Calculations on C incorporated on the Sb sublattice (CSb) in Ba4TiSb4 in #137 with r2SCAN+rVV10 with HSE06 band edges yield a (+/0) defect level above the top of the valence band of 0.20 eV, a (+/0) defect level below the bottom of the conduction band of 0.88 eV, a (0/-) defect level above the top of the valence band of 0.25 eV and a (0/-) defect level below the bottom of the conduction band of 0.83 eV. With DD-RSH-CAM, we obtain for O incorporated on the N sublattice (ON) in zincblende aluminum nitride a (+/0) defect level above the top of the valence band of 5.49 eV and a (+/0) defect level below the bottom of the conduction band of 0.08 eV. Calculations on an oxygen–zirconium divacancy (VO–VZr) in HZO (HfZrO4) in #7 (long-range-ordered alloy) with PBE0 (remark: v_O–v_Zr(-6) may not be converged) yield a (4-/6-) defect level above the top of the valence band of 5.92 eV. With HSE06, we obtain for a Cd antisite on the Ag site (CdAg) in AgCuCdGeSe4 in #82 a (+/0) defect level above the top of the valence band of 0.81 eV and a (+/0) defect level below the bottom of the conduction band of 0.00 eV. Calculations on Si incorporated on the O site (SiO) in non-crystalline O71.43Ta28.57 (avg. over sites) with HSE06 (remark: this method failed its lab check; a learned potential made the glass) yield a (-/2-) defect level above the top of the valence band of 4.34 eV, a (-/2-) defect level below the bottom of the conduction band of 0.54 eV, a (2+/0) defect level above the top of the valence band of 3.96 eV, a (2+/0) defect level below the bottom of the conduction band of 0.92 eV, a (0/2-) defect level above the top of the valence band of 4.40 eV and a (0/2-) defect level below the bottom of the conduction band of 0.49 eV. With r2SCAN, we obtain for Pt incorporated on the Zr site (PtZr) in non-crystalline O66.67Zr33.33 (avg. over sites) (remark: the same calculation in HSE06 failed its lab check; a learned potential made the glass) a (+/0) defect level above the top of the valence band of 0.44 eV, a (0/-) defect level above the top of the valence band of 1.93 eV, a (-/2-) defect level above the top of the valence band of 1.83 eV, a (2-/3-) defect level above the top of the valence band of 3.53 eV, a (3-/4-) defect level above the top of the valence band of 3.00 eV and a (0/2-) defect level above the top of the valence band of 1.88 eV. With HSE06, we obtain for N incorporated on the O sublattice (NO) in delafossite silver gallium oxide in #166 a (0/-) defect level above the top of the valence band of 0.63 eV and a (0/-) defect level below the bottom of the conduction band of 1.39 eV. Calculations on Ag on Zn's site in Ag2ZnSnTe4 in I-4 with r2SCAN+rVV10 with HSE06 band edges yield a (0/-) defect level above the top of the valence band of 0.09 eV and a (0/-) defect level below the bottom of the conduction band of 0.79 eV. Calculations on C incorporated on the O sublattice (CO) in lead hydroxyiodide (Pb(OH)I) in #62 with HSE06 (remark: further charges may be stable) yield a (+/0) defect level above the top of the valence band of 1.79 eV, a (+/0) defect level below the bottom of the conduction band of 1.90 eV, a (0/2-) defect level above the top of the valence band of 2.05 eV and a (0/2-) defect level below the bottom of the conduction band of 1.63 eV. Calculations on a complex of As incorporated on the Si sublattice and Be incorporated on the Si sublattice (AsSi–BeSi) in 4H-silicon carbide with r2SCAN (remark: at or just beyond a band edge in HSE06) yield a (+/0) defect level above the top of the valence band of -0.22 eV. Calculations on an O vacancy (VO) in La4SiO8 in #62 (crystallographic site 8d, x/a = 0.0, y/b = 0.51, z/c = 0.26) with r2SCAN with HSE06 band edges yield a (2+/+) defect level above the top of the valence band of 3.81 eV, a (2+/+) defect level below the bottom of the conduction band of 1.90 eV, a (+/0) defect level above the top of the valence band of 4.68 eV, a (+/0) defect level below the bottom of the conduction band of 1.02 eV, a (0/-) defect level above the top of the valence band of 4.86 eV and a (0/-) defect level below the bottom of the conduction band of 0.84 eV. With HSE06, we obtain for Cl on O's site in sillimanite (Al2SiO5) in Pnma (site 4c at 0.0 0.25 0.52) a (+/-) defect level above the top of the valence band of 5.41 eV and a (+/-) defect level below the bottom of the conduction band of 1.66 eV. Calculations on Se on Al's site in AuAlSe2 in Ibam with r2SCAN+rVV10 with HSE06 band edges (remark: further charges may be stable) yield a (0/-) defect level above the top of the valence band of 0.40 eV, a (0/-) defect level below the bottom of the conduction band of 1.64 eV, a (-/3-) defect level above the top of the valence band of 1.39 eV and a (-/3-) defect level below the bottom of the conduction band of 0.64 eV. Calculations on As incorporated on the Ge sublattice (AsGe) in La2GeI2 in #166 with HSE06 yield a (+/0) defect level above the top of the valence band of 0.68 eV and a (+/0) defect level below the bottom of the conduction band of 0.02 eV. Calculations on a Mg vacancy (VMg) in BaMg3(CO3)4 in #155 with r2SCAN with HSE06 band edges (remark: further charges may be stable) yield a (-/2-) defect level above the top of the valence band of 2.51 eV and a (-/2-) defect level below the bottom of the conduction band of 4.30 eV. Calculations on S incorporated on the N sublattice (SN) in C9H7AgN2 in #4 (site at 0.02 0.51 0.29, multiplicity 2, Wyckoff letter a) with HSE06 yield a (+/0) defect level above the top of the valence band of 2.02 eV, a (+/0) defect level below the bottom of the conduction band of 1.76 eV, a (0/-) defect level above the top of the valence band of 3.63 eV and a (0/-) defect level below the bottom of the conduction band of 0.14 eV. With HSE06, we obtain for Cl incorporated on the S sublattice (ClS) in sodium metathioborate (NaBS2) in #167 (Wyckoff position 18e at (0.24, 0, 0.25)) (remark: further charges may be stable) a (+/0) defect level above the top of the valence band of 2.67 eV, a (+/0) defect level below the bottom of the conduction band of 0.83 eV, a (0/-) defect level above the top of the valence band of 3.27 eV and a (0/-) defect level below the bottom of the conduction band of 0.23 eV. With HSE06, we obtain for Si incorporated on the Ga sublattice (SiGa) in Ag2Ga2TeSe3 in #5 a (+/0) defect level above the top of the valence band of 1.35 eV and a (+/0) defect level below the bottom of the conduction band of 0.01 eV. With HSE06, we obtain for interstitial H in SrMgZnF6 in P-31c a (+/-) defect level above the top of the valence band of 5.53 eV and a (+/-) defect level below the bottom of the conduction band of 2.33 eV. With HSE06, we obtain for a Sm vacancy (VSm) in K3Sm(PO4)2 in #11 (remark: By its imaginary polar vibration the perfect crystal would distort at 0 K, and these numbers are for the undistorted form; 4f levels left out) a (2-/3-) defect level above the top of the valence band of 1.49 eV and a (2-/3-) defect level below the bottom of the conduction band of 5.35 eV. With r2SCAN with HSE06 band edges, we obtain for a native S interstitial (S_i) in Zn3BeS4 in #121 a (2+/+) defect level above the top of the valence band of 0.19 eV, a (2+/+) defect level below the bottom of the conduction band of 3.81 eV, a (+/0) defect level above the top of the valence band of 0.69 eV, a (+/0) defect level below the bottom of the conduction band of 3.31 eV, a (0/2-) defect level above the top of the valence band of 3.45 eV and a (0/2-) defect level below the bottom of the conduction band of 0.55 eV. Calculations on an As vacancy (VAs) in SiAsTe3 in #148 with HSE06 (remark: From another starting structure this defect rearranged the whole cell, so a lower form exists, its energies are upper limits, and its levels may be wrong) yield a (0/-) defect level above the top of the valence band of 0.00 eV, a (0/-) defect level below the bottom of the conduction band of 1.03 eV, a (-/2-) defect level above the top of the valence band of 0.02 eV, a (-/2-) defect level below the bottom of the conduction band of 1.01 eV, a (2-/3-) defect level above the top of the valence band of 0.04 eV and a (2-/3-) defect level below the bottom of the conduction band of 0.98 eV. Calculations on F incorporated on the Se sublattice (FSe) in Ba4In2Te2Se5 in #127 (site at 0 0 0, multiplicity 2, Wyckoff letter a) with HSE06 yield a (+/-) defect level above the top of the valence band of 2.22 eV and a (+/-) defect level below the bottom of the conduction band of 0.45 eV. Calculations on interstitial H in Cu2InGaS4 in I-4 with HSE06 yield a (+/-) defect level above the top of the valence band of 1.30 eV and a (+/-) defect level below the bottom of the conduction band of 0.37 eV.